PBEsol run on AlZr5 in P-62m finished: unit-cell volume (Z = 1) = 127.9 Å³
PBEsol run on Hg4CdSTe4 in Imm2 finished: unit-cell volume = 648.9 Å³, number of formula units Z = 2
r2SCAN run on Th5Y2O13 in P1 finished: unit-cell volume = 299.6 Å³, number of atoms in the cell = 20
PET-OMat-S (machine-learned potential) run on Zn2SSe in R-3m finished: unit-cell volume (hexagonal axes, 24 atoms) = 432.0 Å³, volume per atom = 18.00 Å³
r²SCAN+rVV10 run on Ba2SiSe4 in P2_1/c finished: unit-cell volume = 844.5 Å³, number of formula units Z = 4
MACE-MPA-0 (machine-learned potential) run on L12 Co3Nb finished: unit-cell volume = 48.65 Å³, number of atoms in the cell = 4
PBE run on ZnMg3O4 in P-6m2 finished: unit-cell volume = 91.68 Å³, number of formula units Z = 1
HSE06 run on In3ScGa2N6 in P1 finished: unit-cell volume (Z = 1) = 166.2 Å³
PBEsol run on PtCoFe2B2 in Pma2 finished: unit-cell volume = 114.5 Å³, number of formula units Z = 2, volume per atom = 9.544 Å³
PET-OMat-S (machine-learned potential) run on cubic chromium nitride (remark: not the ground state) finished: unit-cell volume = 70.34 Å³, number of formula units Z = 4
RPBE run on L12 CrPt3 in Pm-3m finished: unit-cell volume = 61.20 Å³, number of formula units Z = 1
PBE run on cubic SbK3 in Fm-3m finished: unit-cell volume (16 atoms) = 627.6 Å³
r2SCAN run on CoNaGeO4 in Imma finished: unit-cell volume = 289.0 Å³, number of atoms in the cell = 28
LDA run on B2 RhSc in Pm-3m finished: unit-cell volume = 31.36 Å³, number of atoms in the cell = 2
PBEsol run on SnCuAu2 in R3m finished: unit-cell volume (hexagonal axes) = 221.6 Å³, number of atoms in the cell = 12, volume per atom = 18.47 Å³
r2SCAN run on Cs4Ca4AsPSb2 in I4mm finished: unit-cell volume = 958.9 Å³, number of atoms in the cell = 24, volume per atom = 39.96 Å³
PET-OMAD-S (machine-learned potential) run on tetragonal thallium indium diselenide in I4/mcm finished: unit-cell volume (Z = 4) = 434.1 Å³, volume per atom = 27.13 Å³
r2SCAN run on Mo2SbSe2 in P21/m finished: unit-cell volume (Z = 2) = 203.0 Å³
r2SCAN run on SrTiO3 (strontium titanate) in R-3c finished: unit-cell volume (hexagonal axes, Z = 6) = 357.6 Å³
r2SCAN run on AgKB2O4 in Cm finished: unit-cell volume = 239.9 Å³, number of formula units Z = 2, volume per atom = 14.99 Å³
HSE06 run on WZnN2 in P6_3mc finished: unit-cell volume = 83.52 Å³, number of atoms in the cell = 8, volume per atom = 10.44 Å³
PBEsol run on MoTiGe2Si2 in C2 finished: unit-cell volume (12 atoms) = 172.1 Å³
HSE06 run on In4BNP4 in R3m finished: unit-cell volume (hexagonal axes, Z = 3) = 618.4 Å³
PBE0 run on Li2Ca2SbBi in P-6m2 finished: unit-cell volume = 152.0 Å³, number of formula units Z = 1, volume per atom = 25.33 Å³
r2SCAN run on Bi3O10P2 in P-1 finished: unit-cell volume (30 atoms) = 393.3 Å³
PET-OMAD-S (machine-learned potential) run on NiCa4S6 in R-3c finished: unit-cell volume (hexagonal axes, 66 atoms) = 1325 Å³
GFN1-xTB (tight binding) run on BAs (boron arsenide) in P6_3/mmc finished: unit-cell volume = 68.48 Å³, number of atoms in the cell = 4, volume per atom = 17.12 Å³
r²SCAN+rVV10 run on WHf4Se6Te4 in P3m1 finished: unit-cell volume (Z = 1) = 396.1 Å³
WC run on Ba2AlBiO6 in Fm-3m finished: unit-cell volume = 536.5 Å³, number of formula units Z = 4
r²SCAN+U run on V3NbO10 in P2_1 finished: unit-cell volume (28 atoms) = 431.2 Å³
r²SCAN+U run on CoMg14CuO16 in Pmmm finished: unit-cell volume (32 atoms) = 298.6 Å³
PET-OMAD-S+D3(BJ) (machine-learned potential) run on AlIn3As4 in Pmm2 finished: unit-cell volume (8 atoms) = 207.7 Å³